First-principles data

Compound & Space group & Method & Result \\
\hline
Fe2LiN3Sr2 & C2/c, monoclinic & HSE06 & calculated electronic band gap 1.4 eV \\
In3GaP2Sb2 & Cm & r2SCAN & formation energy from the elements -0.3 eV/atom \\